DFT results

Rb2TbYO4 (P-3m1), F on O's site, site 2d at 1/3 2/3 0.91, in the growth that favours it most / r²SCAN with HSE06 band edges (remark: further charges may be stable) / defect formation energy at mid-gap 0.07 eV
Cd5 S4 Se1 (R3m, no. 160), vacancy on the Cd sublattice, site 3a at 0 0 0, in the growth that favours it most / r²SCAN+rVV10 with HSE06 band edges (remark: further charges may be stable) / defect formation energy at mid-gap 1.38 eV